InAg2YO4 (P-3m1) by r2SCAN meta-GGA -> rms displacement along one axis at 298 K (Ag) 0.131 Å, rms displacement along one axis at 298 K (Y) 0.088 Å, rms displacement along one axis at 298 K (In) 0.078 Å, rms displacement along one axis at 298 K (O) 0.087 Å
ZrRuC (P-62m) by LAK -> density of states within about 0.2 eV of the Fermi level 0.491 states/eV per atom
As5P, isolated sheet, +1.5% biaxial strain in its plane by DFT (PBEsol) -> energy relative to the unstrained cell 4.172 meV/atom, mean in-plane stress, positive in tension 1.100 N/m
PtPd (Pmmn) by r2SCAN meta-GGA -> site moments (Pd) 0.39 μB, site moments (Pt) 0.51 μB
P42/nmc HfO2(001) on F-43m GaAs(100) by r2SCAN+rVV10 -> work of separation 0.512 J/m², shortest distance across 1.98 Å, interface dipole -0.424 eV
OsRbO4F (C2/m) by r2SCAN meta-GGA -> energy above hull 0.0 meV/atom, cohesive energy 4.57 eV/atom, density 3.77 g/cm³, formation energy with spin-orbit coupling -1.557 eV/atom
ZnMg2F6 (P-3m1) by r2SCAN meta-GGA -> elastic constant (C11) 171 GPa, elastic constant (C12) 63.7 GPa, elastic constant (C13) 49.4 GPa, elastic constant (C33) 86.6 GPa, elastic constant (C44) 34.4 GPa, elastic constant (C14) 3.5 GPa
SnAu6Pd (Amm2) by r2SCAN meta-GGA -> states at the Fermi level 0.35 per eV per atom
CuZn3S4 (P-43m) by r2SCAN meta-GGA -> longitudinal speed of sound in a polycrystal 5.220 km/s, transverse speed of sound in a polycrystal 2.501 km/s, elastic Debye temperature 314.2 K
Al3SbO7 (R3m), on the lattice of Al3PO7 by DD-r2SCANH -> calculated smallest direct gap 4.907 eV
Ni4Pd5Cu (P4/mmm) by r2SCAN meta-GGA -> bulk modulus 190 GPa
ordered Zn0.25Cd0.75S0.25Se0.5Te0.25 (Cm), +1% uniaxial strain along [010] by PET-OMat-S (machine-learned potential) -> energy relative to the unstrained cell 0.420 meV/atom, uniaxial stress, positive in tension 0.465 GPa